Computed values

* tetragonal Ta$_2$NbW$_5$ [No. 139]: r2SCAN meta-GGA cell volume 264.5 Å³, number of atoms in the cell 16
* AuGaSiO5 [Pnnm]: r2SCAN meta-GGA cell volume 421.1 Å³, number of formula units Z 4
* cubic NaBaScWO$_6$ [No. 216]: HSE06 hybrid DFT cell volume 521.3 Å³, number of atoms in the cell 40
* LaPd3H [Pm-3m]: r2SCAN+rVV10 cell volume 75.85 Å³, number of atoms in the cell 5
* Fe3Ge [Pm-3m]: DFT (PBE) cell volume 48.23 Å³, number of formula units Z 1
* Yb3TaO6 [C2/m]: r2SCAN meta-GGA cell volume (Z = 2) 265.0 Å³
* tetragonal Cu$_2$Ge [No. 129]: SevenNet-l3i5 (machine-learned potential) cell volume 84.16 Å³, number of atoms in the cell 6, volume per atom 14.03 Å³
* W8Al3B [P422]: r2SCAN meta-GGA cell volume (12 atoms) 174.0 Å³
* Ni3Pd [P-6m2]: DFT (PBEsol) cell volume 46.72 Å³, number of atoms in the cell 4
* SrZrN2 [R-3m]: DFT (PBEsol) cell volume (hexagonal axes) 170.8 Å³, number of atoms in the cell 12, volume per atom 14.24 Å³
* orthorhombic LuInGa$_2$O$_6$ [No. 33]: r2SCAN meta-GGA cell volume (40 atoms) 476.0 Å³, volume per atom 11.90 Å³
* tetragonal ThNiC [No. 131]: r2SCAN meta-GGA cell volume (Z = 2) 100.0 Å³, volume per atom 16.67 Å³
* cubic CsKS [No. 216]: DFT (PBEsol) cell volume 464.1 Å³, number of formula units Z 4, volume per atom 38.68 Å³
* tetragonal Ti$_2$CoAl$_8$ [No. 123]: MACE-MPA-0 (machine-learned potential) cell volume 167.8 Å³, number of formula units Z 1
* cubic perovskite CsCdBr3 [Pm-3m]: MACE-MPA-0 (machine-learned potential) cell volume (Z = 1) 179.9 Å³
* monoclinic SrFeSbO$_5$ [No. 15]: r2SCAN meta-GGA cell volume 438.4 Å³, number of formula units Z 4
* orthorhombic La$_4$PAs$_3$ [No. 65]: DFT (PBEsol) cell volume (16 atoms) 448.7 Å³
* rhombohedral CsBiF$_4$ [No. 166]: DFT (PBEsol) cell volume (hexagonal axes, Z = 3) 351.4 Å³
* cubic Mg$_3$As$_2$P$_4$ [No. 215]: r2SCAN meta-GGA cell volume 201.9 Å³, number of formula units Z 1, volume per atom 22.43 Å³
* wurtzite AlP [P63mc]: LAK cell volume (4 atoms) 83.09 Å³
* hexagonal NaC$_6$ [No. 191]: r2SCAN+rVV10 cell volume (Z = 1) 71.75 Å³, volume per atom 10.25 Å³
* tetragonal ZrTiPd$_2$Cu$_2$In$_2$ [No. 115]: MACE-MPA-0 (machine-learned potential) cell volume 134.7 Å³, number of formula units Z 1
* In2SeS [P3m1]: PBE+D3(BJ) cell volume 221.9 Å³, number of atoms in the cell 8
* TaMo5 [P2/m]: HSE12s cell volume 94.23 Å³, number of atoms in the cell 6
* InGaO3 [R-3]: DFT (PBEsol) cell volume (hexagonal axes) 333.7 Å³, number of formula units Z 6
* monoclinic Au$_3$AlGa$_2$Se$_6$ [No. 12]: r2SCAN meta-GGA cell volume (Z = 2) 563.5 Å³, volume per atom 23.48 Å³
* tetragonal NdPtGe [No. 109]: DFT (PBE) cell volume (12 atoms) 270.2 Å³, volume per atom 22.52 Å³
* trigonal Al$_6$PAs$_5$ [No. 156]: DFT (PBEsol) cell volume (12 atoms) 269.6 Å³, volume per atom 22.47 Å³
* rhombohedral KNCO [No. 160]: WC cell volume (hexagonal axes) 238.5 Å³, number of atoms in the cell 12
* orthorhombic Ni$_4$In [No. 74]: r2SCAN+rVV10 cell volume 243.9 Å³, number of formula units Z 4
* Ni6Be3Si [P4/mmm]: r2SCAN meta-GGA cell volume (20 atoms) 187.4 Å³
* zinc-blende GaP [F-43m]: WC cell volume (8 atoms) 164.7 Å³